DFT results

Compound, Space group, Case, Method, Result
calcium manganese oxide Ca2MnO3, "Immm, #71", +3.6% [010] uniaxial strain, OFR2, max. atomic spin moment ms 4.426 μ_B
Y2GeO5, "P21/c, #14", holes, r2SCAN + SOC, peak τ-scaled power factor σS²/τ at 300 K 13 ×10¹⁰ W/(m K² s); peak τ-scaled power factor σS²/τ at 600 K 18 ×10¹⁰ W/(m K² s); peak τ-scaled power factor σS²/τ at 900 K 19 ×10¹⁰ W/(m K² s)